{"compound": "Dy₂TeS₂", "space_group": "Immm", "method": "HSE06 hybrid DFT", "electronic dielectric constant": 5.88, "wavenumber of the lowest optical phonon at the Γ point [cm⁻¹]": 35, "highest phonon frequency at Γ with the non-analytical term correction [cm⁻¹]": 338}